DFT results

Zn2AgMg (space group Cmmm, orthorhombic) | MACE-MPA-0 (machine-learned potential) | bulk modulus K: 56 GPa
AuHoGe (space group P6_3mc, hexagonal) | r2SCAN | bulk modulus K: 105 GPa
AgRuMg4La2 (space group Amm2, orthorhombic) | r2SCAN | bulk modulus K: 47 GPa
Au2KRb3As2 (space group Pm, monoclinic) | r2SCAN+rVV10 | bulk modulus K: 23 GPa
TaPdPt6 (space group P4/mmm) | r2SCAN | bulk modulus K: 265 GPa
Ti2HfB4 (space group Immm, orthorhombic) | r2SCAN | bulk modulus K: 231 GPa
SnZnCs2Se4 (space group P4_2/mcm, tetragonal) | r2SCAN+rVV10 | bulk modulus K: 34 GPa
Al2CaSiO6 (space group C2, monoclinic) | r2SCAN | bulk modulus K: 150 GPa
NiSrBN (space group P4/nmm, tetragonal) | r2SCAN | bulk modulus K: 115 GPa
Cr5CsTe8 (space group C2/m, monoclinic) | r2SCAN+rVV10 | bulk modulus K: 41 GPa
Mo2WC3 (space group P-62m, hexagonal) | r2SCAN | bulk modulus K: 377 GPa
NaPrSnS3 (space group P3m1) | r2SCAN+rVV10 | bulk modulus K: 45 GPa